DFT results

compound & space group & system & theory & remark & result \\
\hline
scandium chromium aluminum oxide (ScCr2AlO6) & R3 & - & PBEsol+SOC & - & net magnetic moment μ 0.6 μB per atom \\
Sr2ZnGa2 intermetallic & C2/m & - & r2SCAN & - & formation energy from the elements -0.4 eV per atom \\
europium hydride chloride & P4/nmm & uniaxial [110] strain of -1% & HSE06 & - & theoretical band gap 1.9 eV \\
indium gallium sulfide (InGaS3) & P61 & - & r2SCAN & - & elastic stiffness constant C11 51.1 GPa; elastic stiffness constant C12 22.2 GPa; elastic stiffness constant C13 19.6 GPa; elastic stiffness constant C33 66.3 GPa; elastic stiffness constant C44 23.1 GPa \\
CoCuSnBi intermetallic & P3m1 & (11-20) facet, film 4.1 angstroms in thickness & r2SCAN & - & workfunction 4.3 eV \\
copper aluminum disulfide & P-4m2 & V(S) & DD-RSH-CAM & - & (2+/0) CTL above the VBM 0.82 eV; (2+/0) CTL below the CBM 2.68 eV; (0/1-) CTL above the VBM 2.32 eV; (0/1-) CTL below the CBM 1.19 eV \\
Fm-3m Pd(100) on I4mm BaSrTi2O6(100) [perovskite (110)], fit 3 & - & - & r2SCAN+rVV10 & - & shortest nearest-neighbour distance across the interface 2.00 Å; interfacial dipole shift 1.10 eV \\
Sr5O4 & P4/nmm & - & r2SCAN & the magnetic order is undecided & net magnetic moment μ 0.0 μB per atom \\
FeNi4Cu3 intermetallic & I4/mmm & - & r2SCAN + SOC & - & μ_orb of Ni (spins ∥ c) 0.038 μ_B; orbital moment of Ni for a-axis magnetisation 0.040 μ_B \\
manganese osmium silicide (MnOsSi4) & P4/mmm & - & PBEsol & - & lowest Γ-point phonon frequency excluding acoustic modes (imaginary reported as negative) 84.07 cm⁻¹ \\
TiRhSi & Pnma & (101) surface, ending in TiSi over Ti & r2SCAN & - & outward shift δz of outer Ti atoms with respect to mid-slab -0.20 Å; outward shift δz of outer Si atoms with respect to mid-slab 0.09 Å \\
potassium cobalt nitride (K2CoN) & I4/mcm & double counting: fixed, bands: r2scan, kelvin: 600 & r2SCAN+DMFT at 600 K with a fixed double counting & - & magnetic-ion share of the DMFT DOS at the gap edge where that share is smaller (0 if gapless or if a wide band sets the gap) 0.00 % \\